When La4CuTe8 [Pm] is calculated with r2SCAN+rVV10, the ω_p,max/ω_p,mid is 18.7.